Simulation summary

NaInGeS4 in Cmcm | r2SCAN+rVV10 | field gradient Vzz (Na) -0.63 ×10²¹ V/m² | field gradient's asymmetry (Na) 0.63 | quadrupole coupling size (Na) 1.57 MHz | highest NQR line (Na) 0.838 MHz | field gradient Vzz (In) 6.65 ×10²¹ V/m² | field gradient's asymmetry (In) 0.08
La2CuInSe5 in Pnma | DFT-r2SCAN | elastic constant (C11) 105 GPa | elastic constant (C12) 48.4 GPa | elastic constant (C13) 46.6 GPa | elastic constant (C22) 134 GPa | elastic constant (C23) 48.5 GPa | elastic constant (C33) 98.4 GPa